DFT results

Compound, Space group, Method, Result
HfCoGa, P-62m, DFT (r2SCAN), unit cell volume (Z = 3) 135.7 Å³
AlCuMo3Nb3, "Pmm2, no. 25", PET-OMat-S (machine-learned potential), unit cell volume 129.6 Å³; number of formula units Z 1; volume per atom 16.20 Å³
FeNi3Si8, Cmmm, GFN1-xTB (tight binding), unit cell volume (Z = 2) 350.7 Å³
CaZrO3, I4/mcm, TM, unit cell volume (Z = 4) 264.7 Å³; volume per atom 13.24 Å³
CuSc2Mg, "P4/mmm, no. 123", DFT (r2SCAN), unit cell volume 81.39 Å³; number of atoms in the cell 4; volume per atom 20.35 Å³
InHf2B2, "P-6m2, no. 187", r²SCAN+rVV10, unit cell volume (5 atoms) 73.10 Å³
B2 AlCo, "Pm-3m, no. 221", PET-OMat-S (machine-learned potential), unit cell volume (Z = 1) 23.18 Å³
Al3CuPtNi, "Pmm2, no. 25", DFT (PBEsol), unit cell volume 95.06 Å³; number of formula units Z 1
ordered InP0.5Sb0.5, "P-4m2, no. 115", DFT (PBEsol), unit cell volume 119.2 Å³; number of atoms in the cell 4
Ni7ScCa2P3, "I-4m2, no. 119", DFT (r2SCAN), unit cell volume 368.2 Å³; number of formula units Z 2
SnCd4SiO8, "I-4, no. 82", DFT (PBEsol), unit cell volume 405.5 Å³; number of formula units Z 2
Zr8Lu7N16, "R-3m, no. 166", DFT (r2SCAN), unit cell volume (hexagonal axes) 1203 Å³; number of atoms in the cell 93